DFT results

Within vdW-DF-cx, Al (Fm-3m) is found to have a bulk modulus B0 of 81 GPa. In the lab, it shows a bulk modulus of 72.2 GPa (isothermal).
NiPdSn2 (#123) was studied in PBEsol, where its calculated energy band gap equals 0.0 eV.